We ran HSE on Va_P in zinc-blende aluminium phosphide (space group F-43m) (remark: further charges may be stable) and found that its transition level above valence band (+3/+1) is 0.49 eV, its transition level below conduction band (+3/+1) is 1.80 eV, its transition level above valence band (+1/-1) is 1.83 eV and its transition level below conduction band (+1/-1) is 0.46 eV.
We ran r²SCAN with HSE06 band edges on H_i in Mo2O4(P2O7) (space group Pnma) and found that its transition level above valence band (+1/0) is 3.25 eV and its transition level below conduction band (+1/0) is 0.96 eV.
When C_N-Va_N in boron nitride (space group F-43m) is calculated with HSE (remark: C_N–v_N can rearrange into a lower defect), the transition level above valence band (-1/-2) is 5.32 eV and the transition level below conduction band (-1/-2) is 0.48 eV.
We ran HSE on Va_Ge-Va_O in alpha-quartz germanium oxide (space group P3121) (remark: the host may rearrange around v_Ge–v_O(-4); v_Ge–v_O(-4) may not be converged; v_Ge–v_O can rearrange into a lower defect) and found that its transition level above valence band (-2/-4) is 5.42 eV and its transition level below conduction band (-2/-4) is 0.05 eV.
We ran r²SCAN with HSE06 band edges on O vacancy in AgCd2AlO4 (space group I-42m) (remark: further charges may be stable) and found that its transition level above valence band (+2/0) is 0.79 eV and its transition level below conduction band (+2/0) is 0.57 eV.
When Si on P's site in Sr3P14 (space group P21/c) (site 4e at 0.38 0.71 0.73) is calculated with DD-RSH-CAM (remark: further charges may be stable), the transition level above valence band (+1/-1) is 0.96 eV and the transition level below conduction band (+1/-1) is 1.80 eV.
When Li_Ca in Ca3Zn3Te2O12 garnet is calculated with DD-RSH-CAM (remark: further charges may be stable), the transition level above valence band (0/-1) is 2.25 eV and the transition level below conduction band (0/-1) is 3.76 eV.
When Ba on Hf's site next to F on O's site in monoclinic HfO2 (space group P21/c) is calculated with r²SCAN (remark: the host may rearrange around Ba_Hf–F_O(+1)), the transition level above valence band (+1/-1) is 0.61 eV.